Calculated properties

Sc2O3 [R-3] by rigid-ion Morse (force field) -> ΔE (vs. C2/m phase) 12.51 meV/atom